Simulation summary

Within DFT-r2SCAN, Hf₂CrMn₃ (space group R3̄m, #166) ((101̄0) plane strained biaxially by +1.2%) (remark: doubtful) is found to have a theoretical band-gap energy of 0.00 eV. BeSiAsP (space group I2₁2₁2₁, #24) was studied in DFT-r2SCAN (remark: signs depend on the cell's orientation), where its ionic part of the EO coefficient r63 equals 0.28 pm/V, its ionic part of the EO coefficient r41 equals 0.29 pm/V and its ionic part of the EO coefficient r52 equals 0.34 pm/V. Cs2RuO2Cl4 (space group I4/mmm) was studied in DFT-r2SCAN, where its hole effective mass (harmonic mean over directions) equals 3.553 m_e. Within DFT-HSE06, Rb₃Cl₂F (space group Immm, #71) is found to have a theoretical minimum vertical gap between the valence and conduction bands of 6.31 eV and a theoretical band gap with SOC of 6.28 eV. Ca₆W₂N₆O (space group R3̄, #148) (external pressure of 3 GPa) was studied in DFT-r2SCAN, where its average volume per atom equals 15.8 Å^3/atom. AgZn4Al5 (space group C2/m) was studied in DFT-r2SCAN, where its ω_p equals 9.81 eV, its square root of the mean-square Fermi velocity equals 14.0 ×10⁵ m/s, its product of resistivity and mean free path equals 7.41 ×10⁻¹⁶ Ω m², its minimum unscreened plasma frequency equals 9.21 eV, its plasma frequency along the direction where it is highest equals 10.41 eV and its best-axis ρλ equals 6.66 ×10⁻¹⁶ Ω m². Within DFT-r2SCAN, Zr3NbO (space group Pm-3m) is found to have a theoretical band-gap energy of 0.00 eV. Electrons in Zn(N3)2 (space group C2) was studied in HSE06+SOC, where its Seebeck coefficient S at T = 300 K and doping concentration 1e+18 cm⁻³ equals -616 uV/K, its Seebeck coefficient S at T = 300 K and doping concentration 1e+19 cm⁻³ equals -418 uV/K, its Seebeck coefficient S at T = 300 K and doping concentration 1e+20 cm⁻³ equals -224 uV/K and its Seebeck coefficient S at T = 300 K and doping concentration 1e+21 cm⁻³ equals -54 uV/K.